Computed values

Sr$_{2}$ZnSbP [Cmc2$_{1}$]; r²SCAN+rVV10; ratio of bulk to shear moduli (K/G) 1.45; longitudinal elastic wave velocity (v$_{l}$) 4.25 km/s; S-wave velocity V$_{S}$ 2.55 km/s; average speed of sound 2.82 km/s; θ$_{D}$ 274 K; minimal lattice thermal conductivity (k$_{min}$) 0.55 W/m·K
ScRuPdZn [Pmmm]; r2SCAN (remark: metallic, and in good metals electrons carry most of the heat); ratio of bulk to shear moduli (K/G) 2.30; longitudinal elastic wave velocity (v$_{l}$) 5.32 km/s; S-wave velocity V$_{S}$ 2.79 km/s; average speed of sound 3.12 km/s; θ$_{D}$ 377 K; minimal lattice thermal conductivity (k$_{min}$) 1.0 W/m·K